First-principles data

We ran DFT (r2SCAN) on Ti4SnC3 [P63/mmc] and found that its average QTAIM atomic volume of Ti is 8.8 Å3, its average QTAIM atomic volume of Sn is 25.4 Å3 and its average QTAIM atomic volume of C is 13.1 Å3.

We ran r2SCAN+rVV10 on Tl2TiCl6 [Fm-3m] and found that its average QTAIM atomic volume of Tl is 29.0 Å3, its average QTAIM atomic volume of Ti is 8.1 Å3 and its average QTAIM atomic volume of Cl is 27.1 Å3.